According to r2SCAN+rVV10, amorphous B68H21C11 at 1.583 g/cm³ (remark: a learned potential made the glass) has a mean coordination of 5.410, a mean bond length of 1.759 Å, a formation energy of 0.158 eV/atom and a pressure of -3.158 GPa.